First-principles data

r2SCAN with HSE06 band edges gives Zr on Ac's site in AcSF (P4/nmm) (remark: further charges may be stable) a transition level above valence band (+1/0) of 2.35 eV and a transition level below conduction band (+1/0) of 0.56 eV.

r2SCAN+rVV10 gives RbK₃Na₂Br₆ (C2/m) a quadrupole coupling size (Na) of 0.355 MHz and a highest NQR line (Na) of 0.183 MHz.

hybrid DFT (HSE06) gives the silver vacancy (VAg) in 2H-AgCoO₂ (P6₃/mmc) a transition level above valence band (0/-1) of 0.25 eV and a transition level below conduction band (0/-1) of 2.51 eV.

DFT (r2SCAN) predicts that a niobium atom occupying an aluminum site (NbAl) in amorphous Al₂₅Si₁₂.₅O₆₂.₅ (avg. over sites) (remark: the same calculation in HSE06 failed its lab check; a learned potential made the glass) has a transition level above valence band (+2/+1) of 1.57 eV, a transition level above valence band (+1/0) of 2.85 eV, a transition level above valence band (0/-1) of 3.65 eV and a transition level above valence band (+1/-1) of 3.25 eV.